Computed values

Compound & Symmetry & Case & Theory & Remark & Result \\
\hline
B1 magnesium oxide & - & boron replacing magnesium next to a hydrogen interstitial defect & HSE06 & - & pair binding energy (EF at the VBM, > 0 is attractive) 1.16 eV; pair binding energy (EF at midgap, > 0 is attractive) 1.16 eV; pair binding energy (neutral defects, > 0 is attractive) 5.73 eV \\
monoclinic hafnium oxide & - & aluminum replacing hafnium next to zirconium replacing hafnium & r2SCAN & - & pair binding energy (Al_Hf^0 + Zr_Hf^0 -> (Al_Hf-Zr_Hf)^0, > 0 is attractive) 0.02 eV; pair binding energy (Al_Hf^- + Zr_Hf^0 -> (Al_Hf-Zr_Hf)^-, > 0 is attractive) 0.05 eV \\
anatase titanium dioxide & - & nitrogen replacing oxygen next to nitrogen replacing oxygen & HSE06 & N_O–N_O(+8) has rearranged away from the named sites; N_O–N_O(+8) may not be converged; a level of N_O–N_O may be missing & pair binding energy (N_O^4+ + N_O^4+ -> (N_O-N_O)^8+, > 0 is attractive) 0.10 eV \\
ordered Hf0.5Zr0.5O2 & #7 & lanthanum replacing zirconium next to a vacancy on the oxygen sublattice, an ordered alloy & r2SCAN & - & pair binding energy (La_Zr^0 + v_O^2+ -> (La_Zr-v_O)^2+, > 0 is attractive) 0.94 eV; pair binding energy (La_Zr^- + v_O^2+ -> (La_Zr-v_O)^+, > 0 is attractive) 1.28 eV; pair binding energy (La_Zr^- + v_O^+ -> (La_Zr-v_O)^0, > 0 is attractive) 1.07 eV; pair binding energy (La_Zr^- + v_O^0 -> (La_Zr-v_O)^-, > 0 is attractive) 0.36 eV; pair binding energy (La_Zr^- + v_O^2- -> (La_Zr-v_O)^3-, > 0 is attractive) 0.31 eV \\
IGZO (InGaZnO4) & #10 & nitrogen replacing oxygen next to nitrogen replacing oxygen, an ordered alloy & PBE0 & - & pair binding energy (N_O^- + N_O^0 -> (N_O-N_O)^-, > 0 is attractive) 0.00 eV; pair binding energy (N_O^- + N_O^- -> (N_O-N_O)^2-, > 0 is attractive) -0.21 eV \\
wurtzite gallium nitride & - & aluminum replacing gallium next to scandium replacing gallium & r2SCAN & - & pair binding energy (Al_Ga^0 + Sc_Ga^0 -> (Al_Ga-Sc_Ga)^0, > 0 is attractive) 0.03 eV \\
monoclinic ZrO2 & P21/c & Mg on Zr's site next to Ti on Zr's site & HSE06 & - & pair binding energy (Mg_Zr^0 + Ti_Zr^0 -> (Mg_Zr-Ti_Zr)^0, > 0 is attractive) 0.22 eV; pair binding energy (Mg_Zr^2- + Ti_Zr^0 -> (Mg_Zr-Ti_Zr)^2-, > 0 is attractive) 0.23 eV; pair binding energy (Mg_Zr^2- + Ti_Zr^- -> (Mg_Zr-Ti_Zr)^3-, > 0 is attractive) -0.31 eV \\
4H-silicon carbide & - & magnesium replacing silicon next to vanadium replacing silicon & r2SCAN & - & pair binding energy (Mg_Si^0 + V_Si^+ -> (Mg_Si-V_Si)^+, > 0 is attractive) 0.49 eV; pair binding energy (Mg_Si^- + V_Si^+ -> (Mg_Si-V_Si)^0, > 0 is attractive) 0.86 eV; pair binding energy (Mg_Si^- + V_Si^0 -> (Mg_Si-V_Si)^-, > 0 is attractive) 1.41 eV; pair binding energy (Mg_Si^2- + V_Si^0 -> (Mg_Si-V_Si)^2-, > 0 is attractive) 0.38 eV \\
beta-silicon nitride & - & magnesium replacing silicon next to magnesium replacing silicon & PBE0 & the host may rearrange around Mg_Si–Mg_Si(-1) & pair binding energy (Mg_Si^- + Mg_Si^0 -> (Mg_Si-Mg_Si)^-, > 0 is attractive) 1.24 eV \\
zinc-blende SiGe & F-43m & P on Si's site next to a vacancy of Ge, an ordered alloy & HSE06 & P_Si–v_Ge(-2) can rearrange into a lower defect; P_Si(+1) can rearrange into a lower defect; v_Ge(-3) can rearrange into a lower defect & pair binding energy (EF at the CBM, > 0 is attractive) 1.59 eV \\
wurtzite aluminum nitride & #186 & boron replacing aluminum next to a vacancy on the nitrogen sublattice & HSE06 & B_Al–v_N(-3) can rearrange into a lower defect; B_Al–v_N can rearrange into a lower defect & pair binding energy (B_Al^0 + v_N^2- + e⁻ -> (B_Al-v_N)^3-, > 0 is attractive) 0.69 eV \\
rutile germanium dioxide & #136 & arsenic replacing germanium next to nitrogen replacing oxygen & HSE06 & As_Ge–N_O(+6) may not be converged; the host may rearrange around As_Ge–N_O(+6); N_O(+5) can rearrange into a lower defect; N_O(+5) may not be converged; the host may rearrange around N_O(+5) & pair binding energy (EF at the VBM, > 0 is attractive) -0.76 eV \\